Calculated properties

When SnB4S7 [Pmn21] (at 600 K) is calculated with r²SCAN, the cubic forces at classical thermal displacements percent of harmonic is 18, the four phonon percent of heat carrying phonons scattering is 14 and the tunnelling percent of conductivity is 19.